double perovskite Ba2YSbO6 (space group Fm-3m, cubic)
functional: r2SCAN meta-GGA
electronic permittivity by r2SCAN: 3.95

TaNbO2N2 (space group C2/m, monoclinic)
functional: r2SCAN meta-GGA
electronic permittivity by r2SCAN: 7.26

WSi2N4 (space group P63/mmc)
functional: r2SCAN meta-GGA
electronic permittivity by r2SCAN: 6.45

stannite-type Cu2ZnSiTe4
functional: r2SCAN meta-GGA
electronic permittivity by r2SCAN: 10.83

tellurium trioxide (space group Im-3, cubic)
functional: r2SCAN meta-GGA
electronic permittivity by r2SCAN: 4.45

Zn2GaPN4 (space group I-4, tetragonal)
functional: r2SCAN meta-GGA
electronic permittivity by r2SCAN: 5.13